Simulation summary

Compound & Symmetry & Method & Result \\
\hline
Cs$_2$PtAs$_2$ & Cmcm & r2SCAN & total magnetic moment per atom 0.0 μB per atom \\
GeTe$_2$ & I$\bar{4}$2d & r²SCAN+rVV10 & V$_{zz}$(Ge) 1.14 ×10²¹ V/m²; electric field gradient asymmetry η at the germanium nucleus 0.00; magnitude of the Ge quadrupole coupling constant 5.38 MHz; highest-frequency Ge NQR line 0.897 MHz; V$_{zz}$(Te) -64.6 ×10²¹ V/m²; electric field gradient asymmetry η at the tellurium nucleus 0.45 \\
AlTiN & P3m1 & r2SCAN & formation enthalpy -1.3 eV atom⁻¹ \\
SrAgBiS$_3$ & P2$_1$/m & r²SCAN+rVV10 & C$_{46}$ -0.8 GPa \\